Calculated properties

ensemble Monte Carlo (on r2SCAN's valleys corrected by HSE06) gives spinel ZnIn₂S₄ (bands: hse06, direction: fastest, kelvin: 300, field: 100, length: 50) an electron mobility parallel to the electric field (Monte Carlo) of 560 cm² V⁻¹ s⁻¹.